Calculations on Ag$_6$LaSi$_2$ in P4/mmm with DFT-PBEsol yield a heat of formation of -0.26 eV per atom.